DFT results

Calculations on L12 MgAg$_3$ (under biaxial strain of -1.6% in the (001) plane) with PET-OMat-S (machine-learned potential) yield a strain energy E$_s$ of 2.310 meV per atom and a mean in-plane stress (negative in compression) of -1.254 GPa. With hybrid DFT (HSE06), we obtain for RbNaO2 (space group P63/mmc) a calculated E$_g$ (direct) of 3.25 eV. Calculations on GaAlSb$_2$ (space group No. 115) with rSCAN yield a hole effective mass (harmonic mean over directions) of 0.127 m0. With DFT (r2SCAN), we obtain for LiTi$_5$N$_6$ (space group No. 12) a density of 4.92 g/cm³, an energy relative to competing phases of -19 meV per atom, a cohesive energy E$_c$ of 6.31 eV per atom and an electronic density of states at the Fermi level N(E$_F$) of 0.32 per eV per atom. Calculations on SrCuSi$_2$O$_6$ (space group No. 2) with r2SCAN+rVV10 yield a density of 3.78 g/cm³, an energy relative to competing phases of 54 meV per atom and a cohesive energy E$_c$ of 5.96 eV per atom. With PET-OMAD-S (machine-learned potential), we obtain for RuTaAl$_2$ (space group No. 139) a wavenumber of the lowest-lying optical phonon at the Brillouin zone centre (negative if imaginary) of 114.9 1/cm. With MACE-MPA-0 (machine-learned potential), we obtain for NbWCo$_4$ (space group No. 216) (+3% [001] uniaxial strain, lateral dimensions fixed) a strain energy E$_s$ of 10.99 meV per atom and a tension-positive uniaxial stress of 9.090 GPa. Calculations on hexagonal Ni$_3$N with DFT-PBEsol yield an E$_{form}$ of -0.05 eV per atom. With DFT-PBE, we obtain for AlAs (under biaxial strain of -2% in the (111) plane) a calculated minimum vertical band gap of 2.025 eV. As measured, unstrained AlAs (zincblende, F-43m) has a smallest direct gap of 3.03 eV (300 K, excitonic gap, high impurity content, photoluminescence). Calculations on SrAg2Ge2 (space group I4/mmm) with PET-OMAD-S (machine-learned potential) yield a bulk modulus K of 67 GPa. Calculations on NbAlC$_2$ (space group No. 156) with DFT-PBEsol yield an elastic stiffness coefficient c$_{44}$ of 103.3 GPa, a polycrystalline Poisson's ratio ν (Hill average) of 0.338, a polycrystalline longitudinal sound velocity of 7.619 km s⁻¹, an aggregate shear-wave velocity V$_S$ of 3.770 km s⁻¹ and a Debye temperature from elastic constants of 546.6 K. Calculations on Ag$_4$(AsO$_4$)Cl (space group No. 82) with r2SCAN+rVV10 yield a volume per atom of 16.2 Å³ per atom.